crystal, theory, valence offset (film less substrate) [eV], conduction offset (film less substrate) [eV]
"trigonal SrMg2Bi2 (0001) on trigonal SiO2 (01-11), fit 2", r²SCAN+rVV10 with HSE06 band edges, 5.31, -1.99
orthorhombic BaCu2S2 (100) on pyrochlore-type La2Zr2O7 (110), r²SCAN+rVV10 with HSE06 band edges, 3.18, -0.332